When (NO2)H2F2(HF2) (C2/m) is calculated with rev-vdW-DF2, the total magnetic moment is 0.00 μB per formula unit.
We ran r2SCAN on Al3C (P6322) and found that its total magnetic moment is 0.00 μB per formula unit.
We ran PBEsol+SOC on Cr2VTiN4 (Pmmm, #47) (remark: doubtful; another spin order may be lower) and found that its total magnetic moment is 4.14 μB per formula unit.
We ran PBE on SnSrN2 (R-3m, #166) and found that its total magnetic moment is 0.00 μB per formula unit.
When CoPrGe3 (I4mm, #107) is calculated with HSE06 (remark: other calculations of this phase find no net moment), the total magnetic moment is 2.06 μB per formula unit.
We ran PBEsol on In5AlCo8Mn2 (P2/m, #10) (remark: another spin order may be lower) and found that its total magnetic moment is 10.04 μB per formula unit.
When CdCrGe (Pnma) is calculated with PBE (remark: another spin order may be lower), the total magnetic moment is 3.14 μB per formula unit.
When TlAs (Cmcm, #63) is calculated with r2SCAN, the total magnetic moment is 0.00 μB per formula unit.
We ran r2SCAN+rVV10 on ZrCl4 (Cmmm) and found that its total magnetic moment is 0.00 μB per formula unit.
We ran r2SCAN on molybdenum tetraphosphide (MoP4) (C2/m, #12) and found that its total magnetic moment is 0.00 μB per formula unit.
We ran HSE06 on Ba2Te7O16 (P1, #1) and found that its total magnetic moment is 0.00 μB per formula unit.
We ran r2SCAN-L on Co2PtSc (P4/mmm, #123) (remark: another spin order may be lower) and found that its total magnetic moment is 2.73 μB per formula unit.
When Ni3Ga (Pm-3m) is calculated with r2SCAN+rVV10, the total magnetic moment is 0.98 μB per formula unit.
We ran r2SCAN on iridium monoboride (IrB) (P-6m2, #187) and found that its total magnetic moment is 0.00 μB per formula unit.
We ran r2SCAN on Pt3Pd3Ni2 (Pmmm, #47) and found that its total magnetic moment is 3.78 μB per formula unit.
When V2ZrB6 (P6/mmm, #191) is calculated with r2SCAN, the total magnetic moment is 0.00 μB per formula unit.